{"formula": "barium magnesium tetrafluoride (BaMgF4)", "sg": "C2/c", "xc": "r2SCAN meta-GGA", "formation enthalpy [eV atom⁻¹]": -3.95}
{"formula": "Lu3SeP2", "sg": "Immm", "xc": "r2SCAN meta-GGA", "formation enthalpy [eV atom⁻¹]": -1.90}
{"formula": "Ag2S3", "sg": "Fdd2", "xc": "GGA-PBEsol", "formation enthalpy [eV atom⁻¹]": 0.19}
{"formula": "RhNiAl2", "sg": "P4/mmm", "xc": "SevenNet-0 (machine-learned potential)", "formation enthalpy [eV atom⁻¹]": -0.88}
{"formula": "Ba2RhPt3Sb4", "sg": "P-4m2", "xc": "r2SCAN meta-GGA", "formation enthalpy [eV atom⁻¹]": -0.86}
{"formula": "Rb2LiLuF6", "sg": "Fm-3m", "xc": "DFT-LDA", "formation enthalpy [eV atom⁻¹]": -3.52}
{"formula": "Rh2AgGe", "sg": "Fm-3m", "xc": "SevenNet-0 (machine-learned potential)", "formation enthalpy [eV atom⁻¹]": -0.14}
{"formula": "type-I clathrate Ba4Au3Ge20", "xc": "revTPSS", "formation enthalpy [eV atom⁻¹]": -0.36}